First-principles data

Calculations on SrOs₂Si₂ [No. 139] with r2SCAN yield a magnetic moment of 0.00 μB per formula unit. With HSE06+D3, we obtain for A15 V₃Si a total magnetic moment of 0.9 μB per formula unit. Calculations on MnPt₅As [No. 123] with r2SCAN yield a magnetic moment of 4.73 μB per formula unit. Calculations on YMgGa3 [Cmcm] with r2SCAN yield a magnetic moment of 0.00 μB/formula unit. Calculations on Rb₂TcOBr₄ [No. 123] with r²SCAN+rVV10 yield a net moment of 0.00 μB/formula unit. Calculations on CaYPd2 [Fm-3m] with r2SCAN yield a net moment per formula unit of 0.00 μB. With r2SCAN, we obtain for Ti₂CoAl₃ [No. 123] a total magnetic moment of 0.00 μB per formula unit. Calculations on Ba₂CoOsO₆ [No. 225] with PBEsol (remark: another spin order may be lower) yield a net magnetic moment of 4.02 μB/formula unit. With HSE06+D3, we obtain for Bi2Se2S [R-3m] a magnetic moment of 0.00 μB/formula unit. Calculations on BiMn2O2(PO4) [Pnma] with r²SCAN+U yield a total magnetic moment per formula unit of 0.00 μB. With HSE06, we obtain for Lu₄B₂O₉ [No. 1] a net moment per formula unit of 0.00 μB. With PBEsol, we obtain for Pr2O2Se [P-3m1] (remark: other calculations of this phase find no net moment) a net magnetic moment per f.u. of 4.00 μ_B. With r2SCAN, we obtain for YThFe₄Ge₂Si₂ [No. 123] (remark: the magnetic order is undecided) a magnetic moment of 0.00 μB per formula unit. With LDA+U, we obtain for Cu2SnSiO6 [Pmm2] (remark: not the ground state) a magnetic moment of 2.0 μB per formula unit. With r2SCAN, we obtain for BaGe2P2 [I41/amd] a total magnetic moment of 0.00 μB/formula unit. Calculations on HoAgGa [C2/m] with r2SCAN (remark: 4f moments left out) yield a magnetic moment of 0.00 μB/formula unit.